ordered Hf$_{0.5}$Zr$_{0.5}$IrAs (space group P-4m2) / r²SCAN0 / energy of mixing from ZrIrAs and HfIrAs in the F-43m structure: -0.787 meV/atom